First-principles data

Formula & Space group & Case & Theory & Remark & Result \\
\hline
Rb2TlGa3F12 & R-3m & - & r2SCAN & - & nearest neighbours (Ga–F) 1.82 Å; nearest neighbours (Tl–F) 2.75 Å; nearest neighbours (Rb–F) 2.78 Å \\
Tl5Se2I & I4/mcm & - & r²SCAN+rVV10 & - & gap slope with pressure -70.9 meV/GPa; calculated gap slope with log volume 1.69 eV; calculated least direct gap slope with log volume 1.69 eV; hydrostatic bulk modulus 23.9 GPa \\
Ca3ZnO4 & Cmmm & -2.4% uniaxial strain along [001] & r2SCAN & without LO-TO splitting & highest zone-center phonon frequency 535 cm-1 \\
HfRuIrIn & P63mc & - & r2SCAN & - & calculated band gap 0.00 eV \\
ZrSiTe/GaTe monolayer junction & - & - & r²SCAN+rVV10 & - & unrelaxed work of separation 0.242 J/m²; spacing 3.73 Å; work function of the contact 4.88 eV; change of vacuum level on adding the sheet -0.0643 eV \\
MgBe2Se3 & Cc & - & r2SCAN & - & electrons per atom (filled shells, Se 4p) 4.7; band centre from the valence band top (filled shells, Se 4p) -2.22 eV \\
HfO2 & Pca21 & Mg on Hf's site next to Ta on Hf's site & r2SCAN & - & transition level above valence band (-1/-2) 4.27 eV \\
NbZn & P63/mmc & - & a learned potential, on a structure that the potential relaxed and DFT didn't & - & volume by a learned potential, on a structure that it relaxed and DFT didn't 16.04 Å³ per atom; formation energy by a learned potential, on a structure that it relaxed and DFT didn't 0.019 eV per atom; energy above rivals by a learned potential, on a structure that it relaxed and DFT didn't 166 meV per atom \\
Cd2TeS & R3m & - & HSE06 with spin–orbit coupling & - & undoped conductivity over relaxation time (300 K) 1e-05 ×10¹⁸ per Ω m s; undoped conductivity over relaxation time (600 K) 0.0090 ×10¹⁸ per Ω m s; undoped conductivity over relaxation time (900 K) 0.11 ×10¹⁸ per Ω m s \\
MgHg2 & P6222 & - & r2SCAN & - & density 10.73 g/cm³; energy above competing phases 20 meV/atom; cohesive energy 1.01 eV/atom; states at Fermi level 0.33 per eV per atom \\
PbTiSiO5 & C2/c & - & r2SCAN & - & mean electron effective mass 2.30 m_e \\
AuIn4 & Ccce & - & r2SCAN & - & volume 24.9 Å³/atom \\